First-principles data

Calculations on BaPdO3 (P6322) with SCAN+rVV10 yield a unit cell volume of 168.5 Å³ and a number of atoms in the cell of 10.

Calculations on Fe2O(SO4)F2 (Ima2) with DFT-PBE yield a unit cell volume (40 atoms) of 645.2 Å³ and a volume per atom of 16.13 Å³.

With DFT (r2SCAN), we obtain for SrAl2Si2 (P-3m1) a unit cell volume of 113.2 Å³, a number of formula units Z of 1 and a volume per atom of 22.64 Å³.

With r2SCAN+rVV10, we obtain for BaHf6N8 (No. 10) a unit cell volume of 210.3 Å³ and a number of atoms in the cell of 15.

With PET-OMat-S (machine-learned potential), we obtain for AgCdSr2 (No. 11) a unit cell volume (8 atoms) of 273.6 Å³.

Calculations on O6RuSrTe (No. 149) with BEEF-vdW yield a unit cell volume (Z = 1) of 133.0 Å³.

With r2SCAN+rVV10, we obtain for HgTe9 (No. 5) a unit cell volume of 672.2 Å³ and a number of formula units Z of 2.

Calculations on Al4N3P (No. 6) with hybrid DFT (HSE06) yield a unit cell volume (8 atoms) of 99.48 Å³.

Calculations on CaHgP4Si2 (No. 82) with DFT (r2SCAN) yield a unit cell volume of 354.7 Å³ and a number of atoms in the cell of 16.

Calculations on Nb3VO10 (P1) with DFT (r2SCAN) yield a unit cell volume of 162.6 Å³ and a number of atoms in the cell of 14.

With rev-vdW-DF2, we obtain for AlNi2Sc (No. 194) a unit cell volume of 115.3 Å³, a number of formula units Z of 2 and a volume per atom of 14.41 Å³.

Calculations on Bi14CrO24 (P1) with DFT (r2SCAN) yield a unit cell volume of 654.4 Å³ and a number of atoms in the cell of 39.

With rev-vdW-DF2, we obtain for Hf3S2Se6Ti (No. 12) a unit cell volume of 562.3 Å³ and a number of formula units Z of 2.

With DFT (r2SCAN), we obtain for BaPtZnGe2 (I-4m2) a unit cell volume (10 atoms) of 215.1 Å³ and a volume per atom of 21.51 Å³.

Calculations on SnSiO4 (Cc) with rigid-ion Morse (force field) (remark: doubtful: it relaxed to a cell whose proportions differ from the given one's by over 8%) yield a unit cell volume (24 atoms) of 395.2 Å³ and a volume per atom of 16.47 Å³.

Calculations on O5TiW (No. 107) with DFT (r2SCAN) yield a unit cell volume (14 atoms) of 243.9 Å³ and a volume per atom of 17.42 Å³.

With DFT-PBE, we obtain for PbCaHfSnO6 (F-43m) a unit cell volume of 553.8 Å³ and a number of atoms in the cell of 40.

Calculations on GeN4Si2 (No. 148) with DFT (r2SCAN) yield a unit cell volume (hexagonal axes, 126 atoms) of 1386 Å³.

Calculations on Ag (Fm-3m) with EAM (force field) yield a unit cell volume (4 atoms) of 68.41 Å³.

Calculations on BSeZr2 (No. 166) with DFT (r2SCAN) yield a unit cell volume (hexagonal axes, Z = 3) of 211.6 Å³ and a volume per atom of 17.63 Å³.

With DFT (r2SCAN), we obtain for In4As3P (Pm-3m) a unit cell volume of 179.3 Å³ and a number of formula units Z of 1.

Calculations on Ag4Cs3KTe8Ti2 (No. 38) with DFT (r2SCAN) yield a unit cell volume of 1291 Å³ and a number of formula units Z of 2.

Calculations on IrLu3O (No. 167) with DFT (r2SCAN) yield a unit cell volume (hexagonal axes) of 560.5 Å³ and a number of formula units Z of 6.

Calculations on Ca2SSe (No. 123) with DFT (r2SCAN) yield a unit cell volume of 98.89 Å³, a number of formula units Z of 1 and a volume per atom of 24.72 Å³.